Calculated properties

According to r²SCAN, AlSiP [R3m, no. 160] has a maximum Pockels coefficient r_max of 1.20 pm/V, a largest product of the cubed refractive index and the Pockels coefficient of 33.8 pm/V and a highest n³r normalized by the relative permittivity in the field direction of 3.09 pm/V.
According to r²SCAN, BaAu2Ge2 [I4/mmm] has a Ba 5d partial density of states at the Fermi level per eV per Ba atom of 0.49, an Au 5d partial density of states at the Fermi level per eV per Au atom of 0.13, a Ge 4s partial density of states at the Fermi level per eV per Ge atom of 0.081 and a Ge 4p partial density of states at the Fermi level per eV per Ge atom of 0.54.
According to r2SCAN with spin–orbit coupling, conduction electrons in D022 Ga3Ta (remark: The undoped crystal's own electrons and holes change the coefficient by 10 μV/K or more up to 10²¹ per cm³ at 300 K, up to 10²¹ at 600 K and up to 10²¹ at 900 K, and the second set's often at heavier doping and lower temperature too. Those values hang on the overlap, and on giving electrons and holes the same relaxation time. HSE06 gives these bands no gap) has a maximum S²σ/τ at 300 K of 9.0 ×10¹⁰ W/(m K² s), a maximum S²σ/τ at 600 K of 28 ×10¹⁰ W/(m K² s) and a maximum S²σ/τ at 900 K of 47 ×10¹⁰ W/(m K² s).
At the r2SCAN+rVV10 level, Ba2GeBiAs [P21/m] shows an average Bader volume per Ba atom of 30.8 Å³, an average Bader volume per Ge atom of 27.3 Å³, an average Bader volume per Bi atom of 52.7 Å³ and an average Bader volume per As atom of 39.7 Å³.
At the r²SCAN level, the monoclinic sodium carbonate (110) surface (top layer a half-occupied layer of Na, then O, from the bulk band edges) shows an E_vac − E_CBM of -0.41 eV.
According to r²SCAN, UBeBaS4 [P21/m, no. 11] has a magnitude of the U spin magnetic moment with spin-orbit coupling of 1.82 Bohr magnetons and a total spin moment (SOC included) of 1.89 μB per formula unit.
At the r²SCAN level, ZnPdTi [I4mm, no. 107] shows a bulk modulus B_0 of 148 GPa.
According to r²SCAN, Ni4Mg3P4 [Immm, no. 71] has a single-crystal elastic constant C11 of 243 GPa, a single-crystal elastic constant C12 of 75.2 GPa, a single-crystal elastic constant C13 of 80.0 GPa, a single-crystal elastic constant C22 of 279 GPa, a single-crystal elastic constant C23 of 79.3 GPa and a single-crystal elastic constant C33 of 258 GPa.
At the r2SCAN+rVV10 level, C20H28Cd3N2O20 [P-1, no. 2] shows a Pugh's ductility index (B/G) of 2.19, a longitudinal speed of sound of 4.66 km/s, a sound velocity v_T (shear mode) of 2.48 km/s, a Debye velocity of 2.77 km/s, a θ_D of 395 K and a κ_min of 1.2 W m-1 K-1.
At the r2SCAN+rVV10 with HSE06 band edges level, orthorhombic MgTi2O5(110) on orthorhombic GeAsSe(001) shows a valence band offset ΔE_v (positive if lower in GeAsSe) of -1.43 eV and a conduction band offset ΔE_c (positive if lower in GeAsSe) of 0.74 eV.
At the r²SCAN level, Zr4Ru7Si6 [Im-3m] shows a volume-specific absorption cross-section σ_abs/V of a small sphere in H₂O (400–700 nm) of 8.5 μm²/μm³ and a volume-specific absorption cross-section σ_abs/V of a small sphere in H₂O (700–1350 nm) of 3.3 μm²/μm³.
According to HSE06, PtFeSi2 [P4/mmm, no. 123] has a lowest zone-center optical phonon frequency (negative if imaginary) of 45.58 cm⁻¹.
According to r²SCAN, TiVGe2 [Pmm2] (+1.5% biaxial strain in the (100) plane) has a calculated band-gap energy of 0.00 eV.
According to r²SCAN, Sc4SbTe3 [I4/mmm, no. 139] has a magnetization M of 0.00 μB/atom.
At the r²SCAN level, Pt2RuY5 [Pbam, no. 55] shows a ħω_p of 1.99 eV, a Fermi-surface rms average of v_F of 2.50 ×10⁵ m/s, a product of resistivity and mean free path of 34.8 ×10⁻¹⁶ Ω m², a lowest plasma frequency ω_p of 1.64 eV, a highest plasma frequency ω_p in any direction of 2.34 eV and a ρλ product along the best axis of 27.4 ×10⁻¹⁶ Ω m².
At the r²SCAN level, CsTb(CO3)2 [C2/c] (remark: 4f levels left out) shows a ΔE_hull of 0.0 meV per atom and a calculated density of 4.78 g/cm³.